PET-OMat-S (machine-learned potential) gives D019 V3Sn (space group P63/mmc) a conventional cell volume of 125.4 Å³ and a number of atoms in the cell of 8.

GGA-PBEsol gives MoSiC2 (space group #156) a conventional cell volume of 137.0 Å³, a number of atoms in the cell of 12 and a volume per atom of 11.42 Å³.

r²SCAN predicts that PON (space group #145) has a conventional cell volume (Z = 3) of 100.5 Å³.

r²SCAN gives Mn5Ga (space group Cmmm) a conventional cell volume (12 atoms) of 175.7 Å³.

Stillinger-Weber (force field) predicts that HgZnSeTe (space group #156) has a conventional cell volume of 110.8 Å³ and a number of formula units Z of 1.

r2SCAN+rVV10 predicts that Y4CSb2 (space group #139) has a conventional cell volume of 355.6 Å³ and a number of atoms in the cell of 14.

r²SCAN predicts that zinc blende BSb has a conventional cell volume of 145.3 Å³ and a number of atoms in the cell of 8.

rev-vdW-DF2 predicts that Ba2GaSe4 (space group #14) has a conventional cell volume (Z = 8) of 1763 Å³.